{"compound": "tetragonal RhCrGeO₆", "space_group": "P4₂nm", "system": "calculated at 600 K", "method": "r2SCAN+U", "median free path (heat carriers) [nm]": 40, "median speed (heat carriers) [km/s]": 4.3, "median lifetime (heat carriers) [ps]": 7.4}
{"compound": "triclinic As₂Se₃ (arsenic(III) selenide)", "space_group": "P1̄", "system": "calculated at 300 K", "method": "r2SCAN+rVV10", "median free path (heat carriers) [nm]": 11, "median speed (heat carriers) [km/s]": 1.3, "median lifetime (heat carriers) [ps]": 8.0}
{"compound": "Ca4MgSi2N6", "space_group": "Fddd", "system": "at 300 K", "method": "r2SCAN meta-GGA", "median free path (heat carriers) [nm]": 4.7, "median speed (heat carriers) [km/s]": 3.4, "median lifetime (heat carriers) [ps]": 1.5}
{"compound": "Mn2VF6", "space_group": "P42/mnm", "system": "at 300 K", "method": "r2SCAN+U", "median free path (heat carriers) [nm]": 17, "median speed (heat carriers) [km/s]": 2.8, "median lifetime (heat carriers) [ps]": 5.6}
{"compound": "Ca5P8", "space_group": "C2/m", "system": "at 300 K", "method": "r2SCAN meta-GGA", "median free path (heat carriers) [nm]": 29, "median speed (heat carriers) [km/s]": 3.3, "median lifetime (heat carriers) [ps]": 7.7}
{"compound": "orthorhombic KNb₃O₈ (potassium triniobate)", "space_group": "Cmcm", "system": "calculated at 600 K", "method": "r2SCAN meta-GGA", "median free path (heat carriers) [nm]": 3.1, "median speed (heat carriers) [km/s]": 2.5, "median lifetime (heat carriers) [ps]": 1.3}
{"compound": "monoclinic Ba₂MgSi₂O₇ (dibarium magnesium disilicate)", "space_group": "C2/c", "system": "calculated at 600 K", "method": "r2SCAN meta-GGA", "median free path (heat carriers) [nm]": 11, "median speed (heat carriers) [km/s]": 2.7, "median lifetime (heat carriers) [ps]": 4.3}
{"compound": "orthorhombic Al₂GeO₄", "space_group": "Ama2", "system": "calculated at 300 K", "method": "r2SCAN meta-GGA", "median free path (heat carriers) [nm]": 64, "median speed (heat carriers) [km/s]": 3.2, "median lifetime (heat carriers) [ps]": 18}